Simulation summary

CdI2-type silicon disulfide; r2SCAN+D3(BJ); cell volume V: 54.14 Å³; number of atoms in the cell: 3
MgCa<sub>5</sub> (P4/mmm); r²SCAN; unit-cell volume (6 atoms): 236.1 Å³
Co<sub>3</sub>Cr (Pm-3m); PET-OMat-S (machine-learned potential); cell volume: 42.90 Å³; number of formula units Z: 1; volume per atom: 10.73 Å³
W<sub>3</sub>Ta (Cmmm); EAM (force field); conventional cell volume (8 atoms): 130.3 Å³